[r2SCAN+rVV10] CuAg3TeS in I2_13, No. 199, (310) face (remark: perhaps lowered by a distortion): surface energy = 0.53 J/m2
[DFT-r2SCAN] Y2PdGe6 in C2/m, (001) surface: surface energy = 1.17 J/m2
[DFT-HSE06] alpha-YSF in P4/nmm, (100) surface, 9.3 Å film: surface energy = 0.75 J/m2
[DFT-r2SCAN] ilmenite-type MgGeO3 in R-3, (10-11) surface, 4.1 Å film: surface energy = 1.33 J/m2
[DFT-r2SCAN] TiV2B4 (titanium vanadium boride) in Immm, No. 71, (112) face: surface energy = 3.33 J/m2
[r2SCAN+rVV10] Ni-Cu-Al compound NiCu2Al in I-4m2, No. 119, (100) face, 3.6 Å film: surface energy = 2.14 J/m2
[DFT-r2SCAN] Co-Ga compound Co4Ga in I4/m, No. 87, (121) face, Co4Ga termination above Co4Ga: surface energy = 1.89 J/m2
[DFT-r2SCAN] HfVSi (hafnium vanadium silicide) in P4/nmm, No. 129, (111) face: surface energy = 2.41 J/m2
[MACE-MPA-0 (machine-learned potential)] Zn3S2Se in Cmc2_1, No. 36, (110) face, 11.3 Å film: surface energy = 0.34 J/m2
[DFT-r2SCAN] La3Ta3N8 (lanthanum tantalum nitride) in P2_1/c, No. 14, (001) face (remark: may be polar): surface energy = 2.47 J/m2
[DFT-r2SCAN] HgSn2Ge4SiAs2 in I-4m2, (001) surface: surface energy = 0.15 J/m2
[DFT-r2SCAN] V3Zn in Pm-3n, (111) surface: surface energy = 2.35 J/m2
[DFT-r2SCAN] Ba2SnS4 (barium tin sulfide) in P2_1/c, No. 14, (100) face: surface energy = 0.41 J/m2
[r2SCAN+rVV10] AlSe (aluminum selenide) in R3m, No. 160, (0001) face: surface energy = 0.12 J/m2
[r2SCAN+rVV10] RbHoSe2 (rubidium holmium selenide) in R-3m, No. 166, (10-14) face, Se termination above RbHo: surface energy = 0.47 J/m2
[rev-vdW-DF2] Ca4N2BrI in R-3m, No. 166, (11-20) face, 5.6 Å film (remark: doubtful: it includes the strain energy of another functional's geometry): surface energy = 0.94 J/m2